Calculated properties

We ran DFT-r2SCAN on AgIn7 [Fm-3m] and found that its volume of the conventional unit cell is 798.7 Å³ and its number of formula units Z is 4. When CuZr2MoN4 [C2, monoclinic] is calculated with DFT-r2SCAN, the unit-cell volume (Z = 16) is 1580 Å³ and the volume per atom is 12.34 Å³. We ran rigid-ion Morse (force field) on SnGe2SiO8 [Cmmm, orthorhombic] and found that its volume of the conventional unit cell is 233.9 Å³ and its number of formula units Z is 2. We ran HSE06+D3 on RuNbO5 [P-1, triclinic] and found that its cell volume V is 156.2 Å³ and its number of atoms in the cell is 14. We ran SCAN on perite (PbBiO2Cl) and found that its conventional cell volume is 390.2 Å³ and its number of formula units Z is 4. We ran AM05 on BaInZn2Ge [Imm2] and found that its volume of the unit cell (Z = 2) is 228.0 Å³. We ran DFT-r2SCAN on GeSi6C [P-42m, tetragonal] and found that its conventional cell volume is 140.0 Å³, its number of formula units Z is 1 and its volume per atom is 17.50 Å³. We ran DFT-r2SCAN on CaAu2Bi [Amm2, orthorhombic] and found that its unit-cell volume is 195.7 Å³, its number of atoms in the cell is 8 and its volume per atom is 24.46 Å³. When Ga5RuO4 [C2/m, monoclinic] is calculated with DFT-r2SCAN, the volume of the unit cell (Z = 16) is 1910 Å³. When Pb3S2Te [Immm, orthorhombic] is calculated with DFT (LDA), the unit cell volume (Z = 2) is 327.6 Å³. When MnCrTe2 [P2/c, monoclinic] is calculated with r2SCAN+rVV10, the unit cell volume (Z = 2) is 191.0 Å³. When Ca2Au5Si3 [Cmc2_1, orthorhombic] is calculated with DFT-r2SCAN, the cell volume V (Z = 4) is 765.6 Å³ and the volume per atom is 19.14 Å³. We ran SevenNet-l3i5+D3(BJ) (machine-learned potential) on Ti2N2Se [Cmc21] and found that its cell volume is 339.7 Å³ and its number of atoms in the cell is 20. We ran PET-OMAD-S (machine-learned potential) on Mg8Sn3Si [Pm-3m, cubic] and found that its volume of the unit cell is 292.4 Å³ and its number of formula units Z is 1. When SrBiCuS3 [Cmcm, orthorhombic] is calculated with DFT-PBE, the volume of the unit cell is 554.0 Å³ and the number of atoms in the cell is 24. When CuV2S4 [F-43m, cubic] is calculated with DFT-r2SCAN, the volume of the conventional unit cell (56 atoms) is 954.2 Å³.